First-principles data

hexagonal Pt2Te in P63/mmc, S interstitial; r2SCAN (remark: sensitive to the k-mesh, with the framework broken); binding energy of a single interstitial S atom: -0.82 eV